First-principles data

## TiGeMoO6 [C2/m, #12]
r2SCAN+U results
ρ: 5.56 g/cm^3
decomposition energy (negative if stable): 189 meV atom⁻¹